crystal & space group & system & theory & remark & result \\
\hline
Zr2Ni3PtSi4 & P-4m2 & - & r2SCAN & - & computed Eg^SOC 0.00 eV \\
CuAu-ordered In0.5Al0.5As & P-4m2 & interstitial Al (Al_i), defect formation energy minimized over growth conditions & r2SCAN+rVV10 with HSE06 band edges & further charges may be stable & defect formation energy at mid-gap 3.00 eV \\
Pb8O3(B2O5)(BO3)2 & Aea2 & - & r2SCAN shifted to the HSE06 gap & - & long-wavelength refractive index 2.10; electronic part of the relative permittivity (εel) 4.41; n(589 nm) 2.18; long-wavelength birefringence 0.039; birefringence at 589 nm 0.045; Abbe value 19 \\
L12-ordered CoNi3 & - & - & PBEsol & - & electron-phonon resistivity at 300 K along the direction of highest conductivity 1.92 μΩ cm; mean spin polarization of the phonon-limited electrical conductivity 89 %; magnitude of the average transport spin polarization (electron–phonon scattering only) 89 %; maximum current spin polarization in any direction (electron–phonon scattering only) 89 % \\